| Crystal | Space group | System | Method | Remark | Result |
|---|---|---|---|---|---|
| GeAs2O7 | P-1 | electrons | HSE06 + SOC | - | Seebeck coefficient at 600 K (doping 1e+18 per cm³) -477 μV/K; Seebeck coefficient at 600 K (doping 1e+19 per cm³) -282 μV/K; Seebeck coefficient at 600 K (doping 1e+20 per cm³) -113 μV/K |
| Ag3 S8 Ti1 Y3 | R-3m, rhombohedral | p-type conduction | HSE06 + SOC | - | Seebeck coefficient at 600 K (doping 1e+18 per cm³) 683 μV/K; Seebeck coefficient at 600 K (doping 1e+19 per cm³) 485 μV/K; Seebeck coefficient at 600 K (doping 1e+20 per cm³) 287 μV/K; Seebeck coefficient at 600 K (doping 1e+21 per cm³) 108 μV/K |
| HfTiO4 | P21212 | electrons | HSE06 + SOC | - | Seebeck coefficient at 600 K (doping 1e+18 per cm³) -816 μV/K; Seebeck coefficient at 600 K (doping 1e+19 per cm³) -618 μV/K; Seebeck coefficient at 600 K (doping 1e+20 per cm³) -420 μV/K; Seebeck coefficient at 600 K (doping 1e+21 per cm³) -225 μV/K |
| Ba1 S4 Y2 | Pnma, orthorhombic | conduction-band electrons | r2SCAN + SOC | - | Seebeck coefficient at 600 K (doping 1e+18 per cm³) -521 μV/K; Seebeck coefficient at 600 K (doping 1e+19 per cm³) -325 μV/K; Seebeck coefficient at 600 K (doping 1e+20 per cm³) -145 μV/K |
| AgNb3O8 | Ibam | holes | HSE06 + SOC | - | Seebeck coefficient at 600 K (doping 1e+18 per cm³) 798 μV/K; Seebeck coefficient at 600 K (doping 1e+19 per cm³) 599 μV/K; Seebeck coefficient at 600 K (doping 1e+20 per cm³) 401 μV/K; Seebeck coefficient at 600 K (doping 1e+21 per cm³) 203 μV/K |
| Sn3(PO4)F3 | R3 | holes | HSE06 + SOC | - | Seebeck coefficient at 600 K (doping 1e+18 per cm³) 808 μV/K; Seebeck coefficient at 600 K (doping 1e+19 per cm³) 610 μV/K; Seebeck coefficient at 600 K (doping 1e+20 per cm³) 411 μV/K; Seebeck coefficient at 600 K (doping 1e+21 per cm³) 212 μV/K |
| K2Sn(OH)6 (potassium stannate trihydrate) | R-3, rhombohedral | conduction-band electrons | r2SCAN + SOC | - | Seebeck coefficient at 600 K (doping 1e+18 per cm³) -476 μV/K; Seebeck coefficient at 600 K (doping 1e+19 per cm³) -281 μV/K; Seebeck coefficient at 600 K (doping 1e+20 per cm³) -112 μV/K |
| TlHCO2 (thallium formate) | Pnna, orthorhombic | conduction-band electrons | HSE06 + SOC | - | Seebeck coefficient at 600 K (doping 1e+18 per cm³) -601 μV/K; Seebeck coefficient at 600 K (doping 1e+19 per cm³) -404 μV/K; Seebeck coefficient at 600 K (doping 1e+20 per cm³) -226 μV/K; Seebeck coefficient at 600 K (doping 1e+21 per cm³) -107 μV/K |
| La4 S4 Te3 | C2/m, monoclinic | p-type conduction | r2SCAN + SOC | - | Seebeck coefficient at 600 K (doping 1e+18 per cm³) 712 μV/K; Seebeck coefficient at 600 K (doping 1e+19 per cm³) 514 μV/K; Seebeck coefficient at 600 K (doping 1e+20 per cm³) 315 μV/K; Seebeck coefficient at 600 K (doping 1e+21 per cm³) 115 μV/K |
| Ge2 S6 Si1 | Ibam, orthorhombic | conduction-band electrons | HSE06 + SOC | - | Seebeck coefficient at 600 K (doping 1e+18 per cm³) -645 μV/K; Seebeck coefficient at 600 K (doping 1e+19 per cm³) -447 μV/K; Seebeck coefficient at 600 K (doping 1e+20 per cm³) -253 μV/K; Seebeck coefficient at 600 K (doping 1e+21 per cm³) -89 μV/K |
| LBO (lithium triborate) | - | conduction-band electrons | HSE06 + SOC | - | Seebeck coefficient at 600 K (doping 1e+18 per cm³) -715 μV/K; Seebeck coefficient at 600 K (doping 1e+19 per cm³) -518 μV/K; Seebeck coefficient at 600 K (doping 1e+20 per cm³) -326 μV/K; Seebeck coefficient at 600 K (doping 1e+21 per cm³) -152 μV/K |
| BaZnF4 (barium zinc fluoride) | Cmc2_1, orthorhombic | conduction-band electrons | HSE06 + SOC | - | Seebeck coefficient at 600 K (doping 1e+18 per cm³) -499 μV/K; Seebeck coefficient at 600 K (doping 1e+19 per cm³) -303 μV/K; Seebeck coefficient at 600 K (doping 1e+20 per cm³) -128 μV/K |
| As1 Na1 S2 | P2_1/c, monoclinic | p-type conduction | r2SCAN + SOC | - | Seebeck coefficient at 600 K (doping 1e+18 per cm³) 730 μV/K; Seebeck coefficient at 600 K (doping 1e+19 per cm³) 532 μV/K; Seebeck coefficient at 600 K (doping 1e+20 per cm³) 336 μV/K; Seebeck coefficient at 600 K (doping 1e+21 per cm³) 155 μV/K |
| 6R-calcium disilicide | - | p-type conduction | HSE06 + SOC | - | Seebeck coefficient at 600 K (doping 1e+18 per cm³) -21 μV/K; Seebeck coefficient at 600 K (doping 1e+19 per cm³) -21 μV/K; Seebeck coefficient at 600 K (doping 1e+20 per cm³) -21 μV/K |
| Cu1 Ga1 Se4 Si1 | I-4, tetragonal | p-type conduction | r2SCAN + SOC | - | Seebeck coefficient at 600 K (doping 1e+18 per cm³) 779 μV/K; Seebeck coefficient at 600 K (doping 1e+19 per cm³) 581 μV/K; Seebeck coefficient at 600 K (doping 1e+20 per cm³) 385 μV/K; Seebeck coefficient at 600 K (doping 1e+21 per cm³) 197 μV/K |
| TlErS2 | R-3m | electrons | r2SCAN + SOC | - | Seebeck coefficient at 600 K (doping 1e+18 per cm³) -684 μV/K; Seebeck coefficient at 600 K (doping 1e+19 per cm³) -486 μV/K; Seebeck coefficient at 600 K (doping 1e+20 per cm³) -290 μV/K; Seebeck coefficient at 600 K (doping 1e+21 per cm³) -113 μV/K |
| ilmenite-type cadmium metastannate | - | conduction-band electrons | r2SCAN + SOC | - | Seebeck coefficient at 600 K (doping 1e+18 per cm³) -383 μV/K; Seebeck coefficient at 600 K (doping 1e+19 per cm³) -195 μV/K; Seebeck coefficient at 600 K (doping 1e+20 per cm³) -62 μV/K |
| Rh1 Te1 Y1 | F-43m, cubic | conduction-band electrons | r2SCAN + SOC | The undoped crystal's own electrons and holes change the coefficient by 10 μV/K or more up to 10¹⁸ per cm³ at 600 K and up to 10¹⁹ at 900 K, and the second set's often at heavier doping and lower temperature too. Those values hang on the gap, and on giving electrons and holes the same relaxation time. r2SCAN usually makes a gap too narrow. HSE06 gives these bands a gap of 0.79 eV | Seebeck coefficient at 600 K (doping 1e+18 per cm³) -484 μV/K; Seebeck coefficient at 600 K (doping 1e+19 per cm³) -322 μV/K; Seebeck coefficient at 600 K (doping 1e+20 per cm³) -213 μV/K; Seebeck coefficient at 600 K (doping 1e+21 per cm³) -94 μV/K |
| rucklidgeite (PbBi2Te4) | R-3m, rhombohedral | p-type conduction | HSE06 + SOC | - | Seebeck coefficient at 600 K (doping 1e+18 per cm³) 42 μV/K; Seebeck coefficient at 600 K (doping 1e+19 per cm³) 162 μV/K; Seebeck coefficient at 600 K (doping 1e+20 per cm³) 187 μV/K |
| O2 Sc2 Te1 | I4/mmm, tetragonal | conduction-band electrons | r2SCAN + SOC | The undoped crystal's own electrons and holes change the coefficient by 10 μV/K or more up to 10¹⁸ per cm³ at 300 K, up to 10²⁰ at 600 K and up to 10²⁰ at 900 K, and the second set's often at heavier doping and lower temperature too. Those values, of which some even have their sign reversed, hang on the gap, and on giving electrons and holes the same relaxation time. r2SCAN usually makes a gap too narrow. HSE06 gives these bands a gap of 0.55 eV | Seebeck coefficient at 600 K (doping 1e+18 per cm³) 253 μV/K; Seebeck coefficient at 600 K (doping 1e+19 per cm³) 99 μV/K; Seebeck coefficient at 600 K (doping 1e+20 per cm³) -259 μV/K; Seebeck coefficient at 600 K (doping 1e+21 per cm³) -95 μV/K |
| Cu1 S3 Ta1 | Pnma, orthorhombic | conduction-band electrons | HSE06 + SOC | - | Seebeck coefficient at 600 K (doping 1e+18 per cm³) -695 μV/K; Seebeck coefficient at 600 K (doping 1e+19 per cm³) -497 μV/K; Seebeck coefficient at 600 K (doping 1e+20 per cm³) -299 μV/K; Seebeck coefficient at 600 K (doping 1e+21 per cm³) -108 μV/K |
| Rb2PO3F (rubidium monofluorophosphate) | Pnma, orthorhombic | p-type conduction | r2SCAN + SOC | The holes are so heavy that they may hop rather than move in bands, which the calculation assumes | Seebeck coefficient at 600 K (doping 1e+18 per cm³) 773 μV/K; Seebeck coefficient at 600 K (doping 1e+19 per cm³) 574 μV/K; Seebeck coefficient at 600 K (doping 1e+20 per cm³) 376 μV/K; Seebeck coefficient at 600 K (doping 1e+21 per cm³) 176 μV/K |
| F7 K3 Si1 | P4/mbm, tetragonal | p-type conduction | r2SCAN + SOC | The holes are so heavy that they may hop rather than move in bands, which the calculation assumes | Seebeck coefficient at 600 K (doping 1e+18 per cm³) 884 μV/K; Seebeck coefficient at 600 K (doping 1e+19 per cm³) 686 μV/K; Seebeck coefficient at 600 K (doping 1e+20 per cm³) 487 μV/K; Seebeck coefficient at 600 K (doping 1e+21 per cm³) 287 μV/K |
| Pt1 S5 Ta1 | Cmcm, orthorhombic | conduction-band electrons | HSE06 + SOC | - | Seebeck coefficient at 600 K (doping 1e+18 per cm³) 3 μV/K; Seebeck coefficient at 600 K (doping 1e+19 per cm³) 3 μV/K; Seebeck coefficient at 600 K (doping 1e+20 per cm³) 2 μV/K; Seebeck coefficient at 600 K (doping 1e+21 per cm³) -5 μV/K |